Calculated properties

Np2MnNa2S6 (#12) by r²SCAN => formation energy relative to the convex hull 41 meV atom⁻¹, crystal binding energy relative to isolated atoms 4.52 eV atom⁻¹, density 4.80 g/cc, ΔEf with SOC -1.626 eV atom⁻¹
Al4CuNi3 (#47), Au on the Cu site, 1 in 4 by BLYP => DOS within ~0.4 eV of EF 0.331 states/eV per atom